| Formula | Space group | Functional | Optical absorption per unit volume of a small spherical particle in water between 400 and 700 nm [μm²/μm³] | Optical absorption per unit volume of a small spherical particle in water between 700 and 1350 nm [μm²/μm³] |
|---|---|---|---|---|
| Mg₂Ir₂B | Immm, orthorhombic | DFT-r2SCAN | 18 | 11 |
| SrCoIrP₂ | I4̄m2, tetragonal | DFT-r2SCAN | 20 | 8.4 |
| BiSn4Te7 | P-3m1 | r2SCAN+rVV10 | 9.6 | 4.5 |
| SrRh2GeSi | P4/nmm | DFT-r2SCAN | 25 | 5.0 |
| Ba₂MgIr₄Si₄ | Cmcm, orthorhombic | DFT-r2SCAN | 16 | 7.2 |
| W2Al | P-3m1 | DFT-r2SCAN | 8.8 | 7.7 |
| CaNiGa | Pnma, orthorhombic | DFT-r2SCAN | 23 | 5.6 |
| Nb₃MoIr₄ | Pmmm, orthorhombic | DFT-r2SCAN | 8.1 | 5.4 |
| LaHfZrN₃ | P2₁/m, monoclinic | DFT-r2SCAN | 16 | 10 |
| MgIr₄B₄ | P4₂/n, tetragonal | DFT-r2SCAN | 11 | 4.3 |
| CaMgGa | P6̄2m, hexagonal | DFT-r2SCAN | 18 | 4.9 |
| Ca₃Rh₂Pd₂As₄ | P3̄m1, trigonal | DFT-r2SCAN | 24 | 8.7 |